We ran LDA on AgGa3As2Se2 in P-4m2 ((110) plane strained biaxially by +1.2%) and found that its mean atomic volume is 23.3 Å³ per atom. When Zr2Ta3Ir in P6_3/mmc is calculated with r2SCAN, the CIE L* is 82, the CIELAB a* is 0.00, the b* is 7 and the chroma C* is 7. We ran r2SCAN on La2TeF4 in R-3m (remark: without LO-TO splitting) and found that its top zone-centre optical mode is 340 1/cm. We ran HSE06 on Ag7AuF12 in Immm and found that its calculated band gap in one spin channel is 1.50 eV. When alpha-copper(II) hypophosphite is calculated with r2SCAN+rVV10, the G-modulus is 13.6 GPa, the tensile modulus is 34.1 GPa, the lateral contraction ratio ν is 0.25, the theoretical density is 2.85 g cm⁻³, the B is 22.6 GPa and the universal anisotropy is 1.3. When Cd2SnSiAs4 in I-42m (T = 600 K) is calculated with r2SCAN+rVV10, the wavenumber below which vibrational modes carry 50% of the heat current is 32 1/cm and the wavenumber below which vibrational modes carry 90% of the heat current is 88 1/cm. We ran r2SCAN on ScZrGe4 in Amm2 and found that its r2SCAN resistivity of a square wire of width 8 nm at 300 K, including any spin-orbit correction is 32.1 micro-ohm cm, its Drude momentum relaxation time of electrons at 300 K in r2SCAN, with any spin-orbit coupling correction included is 13.0 fs, its phonon contribution to the resistivity at 77 K from Ziman's formula with the r2SCAN functional and any spin-orbit coupling (SOC) correction is 2.78 micro-ohm cm, its r²SCAN intraband plasma frequency with spin-orbit coupling correction, if any is 4.28 eV, its d ln ρe-ph/dT at T = 300 K (r2SCAN, SOC-corrected where applicable) is 0.370 % per K and its resistivity anisotropy ρ_max/ρ_min is 3.14. When the (310) surface of Sc3SbTe3 in Pm-3m is calculated with r2SCAN+rVV10 (remark: perhaps lowered by a distortion), the E_surf is 0.66 J m⁻². When C4H5DyN2O7S in P2_1/c is calculated with HSE06 (remark: 4f levels left out), the calculated smallest direct gap is 4.82 eV. When Mg4Hf4Cu3AgIn4 in P-43m is calculated with PBEsol, the formation energy is -0.06 eV/atom. We ran r2SCAN+D3(BJ) on C6H4ClNO2 in P1 (under 6 GPa) (remark: without LO-TO splitting) and found that its top zone-centre optical mode is 3271 1/cm. When Cd2TeS in P3m1 is calculated with r2SCAN+rVV10, the hole effective mass in the ab plane is 0.53 m_0 and the hole effective mass along c is 3.9 m_0.